Computed values

Formula, Symmetry, Method, N(EF) including spin-orbit coupling [per eV per atom]
Ba6Pt3Au, "P21/m, #11", r2SCAN meta-GGA, 0.63